First-principles data

When the Ir(111)/quartz-type SiO2(0001) interface is calculated with r2SCAN+rVV10 (remark: this method failed a lab check: a work of adhesion's change between two substrates), the work of separation is 0.370 J/m², the work of adhesion (at most twice the metal's surface energy) is 0.368 J/m² and the contact angle is 151 degrees.

We ran r2SCAN+rVV10 on a Na(111)/NiSi2(111) stack and found that its work of separation is 1.36 J/m², its shortest distance across is 2.88 Å and its contact potential is -2.01 eV.

We ran r2SCAN+rVV10 on a BaSrTi2O6(100) [perovskite (110)]/CdCN2(11-20) stack and found that its work of separation is 1.10 J/m², its shortest distance across is 2.14 Å and its interface dipole is 0.193 eV.

We ran r2SCAN+rVV10 on Pmmn Cu3Al(100) on P63/mmc Ti3SiC2(0001) and found that its work of separation is 4.05 J/m², its shortest distance across is 2.53 Å and its contact potential is 0.07 eV.

When a KMgF3(100)/Ge(100) stack is calculated with r2SCAN+rVV10, the work of separation is 0.512 J/m², the shortest distance across is 2.54 Å and the interface dipole is -0.898 eV.

When a CuS2(110)/Sr2SnS4(010) stack is calculated with r2SCAN+rVV10 (remark: this method failed a lab check: work of separation), the work of separation is 0.75 J/m².

When a BaMg2P2(10-11)/SrTa4O11(11-22) stack is calculated with r2SCAN+rVV10, the work of separation is 0.92 J/m², the shortest distance across is 1.93 Å and the interface dipole is -0.65 eV.

We ran r2SCAN+rVV10 on Fd-3m Si(100) on Fm-3m Ar(100) and found that its work of separation is 0.104 J/m², its shortest distance across is 3.66 Å and its interface dipole is 0.183 eV.

We ran r2SCAN+rVV10 on Fm-3m Cu(111) on P63mc ZnO(0001)A (remark: this method failed a lab check: work of separation) and found that its work of separation is 1.93 J/m².

We ran r2SCAN+rVV10 on a TlSbTe2(0001)/Ag3AsS4(010) stack and found that its work of separation is 0.33 J/m², its shortest distance across is 2.98 Å and its interface dipole is -0.79 eV.

We ran r2SCAN+rVV10 on a TiC(100)/AgSbF6(100) stack (remark: this method failed a lab check: work of separation) and found that its work of separation is 0.86 J/m².

When a ScAl3N4(010) [wurtzite (11-20)]/CuScO2(10-10) stack is calculated with r2SCAN+rVV10, the work of separation is 1.57 J/m², the shortest distance across is 1.75 Å and the interface dipole is -0.113 eV.

We ran r2SCAN+rVV10 on a cubic CdSe(111)A/GeSb2Te4(0001) stack and found that its work of separation is 0.36 J/m², its shortest distance across is 3.19 Å and its interface dipole is 0.40 eV.

We ran r2SCAN+rVV10 on the Cu(001)/rutile-type SiO2(110) interface (remark: this method failed a lab check: a work of adhesion's change between two substrates) and found that its work of separation is 1.07 J/m², its work of adhesion (at most twice the metal's surface energy) is 1.07 J/m² and its contact angle is 118 degrees. Measurements on Cu on SiO2 find a work of adhesion of 0.5 J/m² (1423 K, liquid metal, contact angle).

When a NiSb(10-10)/Y5Si3(10-10) stack is calculated with r2SCAN+rVV10, the work of separation is 2.26 J/m², the shortest distance across is 2.74 Å and the contact potential is 1.79 eV.

We ran r2SCAN+rVV10 on a Ta2Se(001)/Rb2CaH4(001) stack (remark: this method failed a lab check: work of separation) and found that its work of separation is 0.27 J/m².